First-principles data

PtTe in R-3m, rhombohedral by PBE+D3(BJ) -> conventional cell volume (hexagonal axes, Z = 6) 266.1 Å³, volume per atom 22.18 Å³
Co2Si in P6_3/mmc, hexagonal by AM05 -> volume of the conventional unit cell (Z = 2) 61.51 Å³, volume per atom 10.25 Å³
Mg3SSeTe in Imm2, orthorhombic by DFT (PBEsol) -> unit cell volume 324.2 Å³, number of atoms in the cell 12
LiCuO in P4/mmm, tetragonal by r²SCAN+rVV10 -> unit cell volume 30.30 Å³, number of formula units Z 1
In2GaAlAs4 in Pmm2, orthorhombic by DFT (PBEsol) -> unit cell volume 203.0 Å³, number of formula units Z 1
Ge3Si in Cm by GFN1-xTB (tight binding) -> volume of the conventional unit cell 189.8 Å³, number of formula units Z 2
SnSi7C5Ge3 in Pm, monoclinic by DFT (PBEsol) -> cell volume V (16 atoms) 218.1 Å³
Zr12P13Se11 in Pmm2 by r²SCAN+rVV10 -> unit cell volume (Z = 1) 657.4 Å³, volume per atom 18.26 Å³